1. In2AsP [P4/mmm], sheared by +1.5% between the [001] and [110] axes: rVV10 (remark: doubtful: the k-mesh, or the interpolation on it, may be too coarse) energy relative to the unstrained cell 0.323 meV/atom, shear stress 0.325 GPa
2. SO3 [P21/c], under uniaxial strain of -1% in the [001] direction: SevenNet-0+D3(BJ) (machine-learned potential) energy relative to the unstrained cell 0.092 meV/atom, uniaxial stress, positive in tension -0.233 GPa
3. PdPt4Ni3 [I4/mmm], ε_biax = +0.5% in the (110) plane: r²SCAN (remark: doubtful) energy relative to the unstrained cell 0.857 meV/atom, mean in-plane stress, positive in tension 1.969 GPa
4. Ag2HgGeSSe3 [Cm], +0.5% biaxial strain in the (001) plane: r²SCAN energy relative to the unstrained cell 0.165 meV/atom, mean in-plane stress, positive in tension 0.212 GPa
5. TiTa4Mo [C2/m], +1.5% uniaxial strain along [100]: PET-OMat-S (machine-learned potential) energy relative to the unstrained cell 1.709 meV/atom, uniaxial stress, positive in tension 2.067 GPa
6. Ti3Sn [Pm-3m], sheared by +2.25% between the [110] and [001] axes: PET-MAD-S 1.6 (machine-learned potential) energy relative to the unstrained cell 1.711 meV/atom, shear stress 1.407 GPa
7. RbY2InS4 [P-6m2], ε_biax = +1% in the (11-20) plane: optB88-vdW energy relative to the unstrained cell 1.404 meV/atom, mean in-plane stress, positive in tension 0.916 GPa
8. TaNi5 [Cmmm], -2.25% biaxial strain in the (001) plane: EAM (force field) energy relative to the unstrained cell 10.03 meV/atom, mean in-plane stress, positive in tension -6.401 GPa
9. delafossite AgAlO2 [R-3m], +1% biaxial strain parallel to (0001), zero out-of-plane strain: LAK energy relative to the unstrained cell 2.435 meV/atom, mean in-plane stress, positive in tension 3.748 GPa
10. Sr2Sb2O2S3 [C2/m], +2.4% biaxial strain parallel to (001), zero out-of-plane strain: BEEF-vdW energy relative to the unstrained cell 8.259 meV/atom, mean in-plane stress, positive in tension 2.359 GPa
11. Sn4SiGe3 [Cm], under uniaxial strain of +1% in the [001] direction: r2SCAN+rVV10 energy relative to the unstrained cell 0.887 meV/atom, uniaxial stress, positive in tension 1.004 GPa
12. Li3GaN2 [Ia-3], -3% biaxial strain parallel to (110), zero out-of-plane strain: PET-OMat-S (machine-learned potential) energy relative to the unstrained cell 14.52 meV/atom, mean in-plane stress, positive in tension -8.822 GPa
13. Cs2RbAsF6 [Fm-3m], under uniaxial strain of +1.6% in the [110] direction: GGA-PBEsol energy relative to the unstrained cell 0.305 meV/atom, uniaxial stress, positive in tension 0.289 GPa
14. Cd7Se3Te4 [R3m], sheared by +2.4% between the [1-100] and [0001] axes: SevenNet-0 (machine-learned potential) energy relative to the unstrained cell 0.561 meV/atom, shear stress 0.225 GPa
15. SiO2 [Cc], sheared by +1.5% between the [010] and [001] axes: non-SCC DFTB (tight binding) energy relative to the unstrained cell 0.225 meV/atom, shear stress 0.336 GPa
16. In2Ti2O7 [C2/m], +2% biaxial strain parallel to (001), zero out-of-plane strain: HSE (remark: doubtful: two programs disagree under PBEsol) energy relative to the unstrained cell 10.09 meV/atom